Simulation summary

crystal	symmetry	method	linear CTE α_avg (300 K) [10⁻⁶/K]	average Grüneisen parameter at 300 K	heat capacity at constant pressure (300 K) [J/(mol K)]	298.15 K entropy [J/(mol K)]
HfCo2Si2	I4/mmm	GGA-PBEsol	7.559	1.700	108.80	120.15
AuCu3-type ScIn3	Pm-3m	PET-OMAD-S (machine-learned potential)	15.89	1.639	99.24	167.20